First-principles data

B19 TiPd (Pmma)
functional: DFT-HSE06
formation energy: -0.59 eV per atom

low quartz (silica), complex of a substitutional Hf impurity at the Si site and interstitial H
functional: PBE0
E<sub>bind</sub> for Hf<sub>Si</sub><sup>×</sup> + H<sub>i</sub><sup>•</sup> ⇌ (Hf<sub>Si</sub>–H<sub>i</sub>)<sup>•</sup> (energy cost of separating the pair): 0.27 eV
E<sub>bind</sub> for Hf<sub>Si</sub><sup>×</sup> + H<sub>i</sub>′ ⇌ (Hf<sub>Si</sub>–H<sub>i</sub>)′ (energy cost of separating the pair): 0.78 eV

4H-SiC with a La<sub>0.6</sub>Ba<sub>0.4</sub>O<sub>1.3</sub> overlayer
functional: r2SCAN with hybrid band edges
remark: a learned potential made the glass
valence band discontinuity (barrier for holes): 1.771 eV

Pb4Gd3BiO14 (R-3m)
functional: DFT-HSE06
computed direct band gap: 2.56 eV
bandgap calculated with spin–orbit coupling (SOC): 2.41 eV

LaNiCuGe<sub>2</sub> (No. 129)
functional: DFT-r2SCAN
bulk modulus K: 112 GPa

LiI (110) [Fm-3m] covered by BeAl<sub>2</sub>O<sub>4</sub> (010) [Pnma], fit 2
functional: r2SCAN+rVV10
work of separation: 0.777 J m-2
shortest film–substrate distance: 1.80 Å
interface dipole barrier: -0.260 eV

Cs<sub>2</sub>H<sub>2</sub>As<sub>2</sub>O<sub>7</sub> (No. 15)
functional: r2SCAN shifted to the HSE06 gap
RI (long-wavelength limit): 1.61
high-frequency dielectric constant ε<sub>∞</sub>: 2.61
refractive index at 589 nm: 1.63
static electronic birefringence: 0.052
birefringence at a wavelength of 589 nm: 0.054
V<sub>d</sub>: 56

SrRh<sub>6</sub>SiAs<sub>3</sub> (No. 187)
functional: DFT-r2SCAN
λ: 0.37
share of the total EPC constant due to the three lowest-frequency phonon branches: 13 %
superconducting critical temperature T<sub>c</sub>: 0.16 K
T<sub>c</sub> (anisotropic): 0.20 K
McMillan superconducting critical temperature: 0.18 K
Allen–Dynes T<sub>c</sub>: 0.18 K

Sc<sub>2</sub>WO<sub>6</sub> (No. 136)
functional: DFT-r2SCAN
Frohlich parameter (hole): 3.0
electron polaron coupling constant α: 3.2

Y<sub>2</sub>ScN<sub>3</sub> (No. 164), electrons
functional: HSE06 + spin-orbit coupling
thermopower at room temperature for a doping level of 1e+18 cm⁻³: -446 uV/K
thermopower at room temperature for a doping level of 1e+19 cm⁻³: -252 uV/K
thermopower at room temperature for a doping level of 1e+20 cm⁻³: -92 uV/K
thermopower at room temperature for a doping level of 1e+21 cm⁻³: -23 uV/K

clinopyroxene CaMgGe<sub>2</sub>O<sub>6</sub>, vacancy on the Ca sublattice, in the growth environment that most promotes this defect
functional: r2SCAN with HSE06 band edges
defect formation energy at the valence band maximum (q = +2): 2.90 eV
defect formation energy at the valence band maximum (q = -1): 5.09 eV
defect formation energy at the valence band maximum (q = -2): 7.20 eV

HfSn<sub>4</sub>Se<sub>10</sub> (No. 164), (0001) plane strained biaxially by +1%
functional: HSE06@PBE
computed electronic band gap: 1.18 eV

Hf<sub>4</sub>CrNi<sub>3</sub>As<sub>4</sub> (No. 6), double counting: fixed, bands: pbesol, kelvin: 600
functional: PBEsol+DMFT at 600 K with a fixed double counting, paramagnetic
DMFT spectral gap in the paramagnetic state: 0.0 eV
DMFT mass enhancement: 2.18
coefficient of the T-linear electronic heat capacity per formula unit in DMFT: 41.8 mJ/(mol K²)
DMFT persistent local moment: 1.69 μB
instantaneous local moment from dynamical mean-field theory: 2.59 μB

niobium pentaiodide (No. 2)
functional: r2SCAN+rVV10
electron mass 18° off the [111] direction: 1.6 mₑ
electron mass 16° off the [1−1−1] direction: 3.7 mₑ
electron mass 14° off the [110] direction: 5.2 mₑ

stannite copper zinc germanium sulfide, substitutional Mo impurity at the Cu site, 1/10 substitution
functional: DFT (LDA)
remark: doubtful: it includes the strain energy of another functional's geometry
ΔE<sub>sub</sub>: 2.50 eV

Si2CN4 (Aea2), +0.5% biaxial strain in the (001) plane
functional: DFT-r2SCAN
frequency of the lowest Γ-point optical mode (negative values denote imaginary frequencies): 108.8 1/cm
average electronic part of the relative permittivity: 3.346
directionally averaged long-wavelength refractive index: 1.829

FeOTe (No. 51)
functional: r2SCAN+rVV10
average partial charge on iron by Bader partitioning: 1.42 e
average partial charge on oxygen by Bader partitioning: -1.29 e
average partial charge on tellurium by Bader partitioning: -0.14 e

GaN (0001) covered by IrTe<sub>2</sub>
functional: DFT-r2SCAN
interfacial energy: 1.27 J m-2

BaCe<sub>4</sub>S<sub>8</sub> (No. 12)
functional: r2SCAN+rVV10
magnetic moment: 0.00 μB/atom

MgIn<sub>2</sub>As<sub>2</sub> (No. 166)
functional: r2SCAN+rVV10
formation energy: -0.40 eV per atom

P63/mmc Ti(0001) on P312 SrGeTeO6(0001)
functional: r2SCAN+rVV10
remark: this method failed a lab check: work of separation
work of separation: 6.66 J m-2

NiPt (No. 129)
functional: DFT-r2SCAN
main component V<sub>zz</sub> of the EFG tensor at Ni: 1.22 ×10²¹ V/m²
electric field gradient asymmetry η at the nickel nucleus: 0.00
magnitude of e²qQ/h at the Ni site: 4.80 MHz
frequency of the uppermost Ni NQR line: 2.40 MHz

Hf<sub>3</sub>ZrCN<sub>2</sub> (No. 107), keeping the Hf<sub>3</sub>NbCN<sub>2</sub> lattice
functional: SG4
average DOS within approximately ±0.2 eV of the Fermi level: 0.471 states/eV per atom

cobalt diboride (No. 194), keeping the RuB<sub>2</sub> lattice
functional: r2SCAN+SOC
average DOS within approximately ±0.2 eV of the Fermi level: 0.652 states/eV per atom

AlSiCN (No. 31)
functional: r2SCAN, static, by perturbation theory
largest static nonlinear optical coefficient d for parallel polarisations: 3.92 pm/V
powder average of the second-order non-linear coefficient d at zero frequency: 2.48 pm/V

a-Al<sub>25.6</sub>Hf<sub>12</sub>O<sub>62.4</sub>
functional: r2SCAN+rVV10
remark: a learned potential made the glass
harmonic vibrational heat capacity per unit mass at 500 K: 0.556 kJ/(kg K)
harmonic vibrational heat capacity per unit mass at 600 K: 0.582 kJ/(kg K)

HfTiNbAu (P4mm)
functional: DFT-r2SCAN
average partial charge on hafnium by Bader partitioning: 1.05 e
average partial charge on titanium by Bader partitioning: 1.02 e
average partial charge on niobium by Bader partitioning: -0.51 e
average partial charge on gold by Bader partitioning: -1.56 e

CaLaO<sub>2</sub>(O<sub>2</sub>) (No. 8)
functional: DFT-r2SCAN
atomic volume: 15.4 Å³/atom

TaNb<sub>6</sub>Ru<sub>5</sub> (No. 65)
functional: DFT-r2SCAN
average partial charge on tantalum by Bader partitioning: -0.03 e
average partial charge on niobium by Bader partitioning: 0.99 e
average partial charge on ruthenium by Bader partitioning: -1.18 e

ZrSiO4 (I41/amd), Si vacancy
functional: DFT-HSE06
remark: v_Si can rearrange into a lower defect; shallow levels aren't counted
q<sub>min</sub> (most negative stable charge): -4 e

Sr<sub>2</sub>Zn<sub>4</sub>AlSi<sub>3</sub> (No. 115)
functional: DFT-r2SCAN
ρλ product along the least favorable axis: 102 ×10⁻¹⁶ Ω m²

argutite (germanium dioxide), complex of a vacancy on the O sublattice and interstitial H
functional: DFT-r2SCAN
remark: the atom fills the vacancy
metastable charge-state transition level (+2/+1) referenced to the VBM: -0.02 eV